Al$_{4}$Pt$_{2}$La$_{3}$ (C2/m) / r2SCAN / La 5d projected DOS at the Fermi level (states/eV per La atom) 1.00 / La 4f projected DOS at the Fermi level (states/eV per La atom) 0.092 / Pt 5d projected DOS at the Fermi level (states/eV per Pt atom) 0.22 / Al 3p projected DOS at the Fermi level (states/eV per Al atom) 0.59
Al8C3N4 (R-3m) / r2SCAN / Al 3p projected DOS at the Fermi level (states/eV per Al atom) 0.035 / C 2p projected DOS at the Fermi level (states/eV per C atom) 0.28 / N 2p projected DOS at the Fermi level (states/eV per N atom) 0.010